Calculated properties

| formula | space group | theory | result |
|---|---|---|---|
| orthorhombic MgZnS2 | No. 33 | PET-OMat-S (machine-learned potential) | unit cell volume (16 atoms) 346.5 Å³ |
| trigonal HfVW | No. 156 | LAK | unit cell volume 52.37 Å³; number of formula units Z 1 |
| SrCaGa6 | Imm2 | r²SCAN+rVV10 | unit cell volume (32 atoms) 681.3 Å³ |
| cubic K2CuLaCl6 | No. 225 | PET-OMAD-S (machine-learned potential) | cell volume 1110 Å³; number of atoms in the cell 40; volume per atom 27.75 Å³ |
| orthorhombic Cr3Co | No. 47 | DFT-HSE06 | cell volume (Z = 1) 43.63 Å³ |
| orthorhombic Hf5Ge3Si | No. 62 | DFT-r2SCAN | unit cell volume 662.0 Å³; number of formula units Z 4; volume per atom 18.39 Å³ |
| tetragonal TaVSi2P2 | No. 99 | DFT-PBEsol | unit cell volume (6 atoms) 83.37 Å³ |
| V2MoCo9 | P-3m1 | DFT-HSE06 | unit-cell volume (12 atoms) 126.8 Å³ |
| TaNbCo2Si2 | P-4m2 | r²SCAN+rVV10 | volume of the unit cell 87.52 Å³; number of atoms in the cell 6 |
| tetragonal ScNbO4 | No. 88 | MACE-MPA-0 (machine-learned potential) | volume of the conventional unit cell 272.9 Å³; number of atoms in the cell 24; volume per atom 11.37 Å³ |
| orthorhombic HfTaTi2Si4 | No. 25 | DFT-PBE | unit cell volume 126.9 Å³; number of formula units Z 1 |
| monoclinic HfZr3Zn2In5 | No. 6 | DFT-PBEsol | unit cell volume 221.9 Å³; number of formula units Z 1; volume per atom 20.17 Å³ |